Calculated properties

Fe₂MnRh₆Ti₃ (C2/m) by PET-OMat-S (machine-learned potential) (remark: not the ground state) → unit-cell volume 336.4 Å³, number of formula units Z 2, volume per atom 14.01 Å³
Al₂CoNbNi₂ (Amm2) by MACE-MPA-0 (machine-learned potential) (remark: doubtful: it relaxed to a cell whose proportions differ from the given one's by over 8%) → volume of the unit cell 156.1 Å³, number of formula units Z 2
Ga₃Ti₂ (P4/m) by PET-OMat-S (machine-learned potential) → unit cell volume (Z = 2) 158.6 Å³, volume per atom 15.86 Å³
In₂O₇V₂ (I4₁md) by r2SCAN+U → cell volume V (Z = 4) 478.7 Å³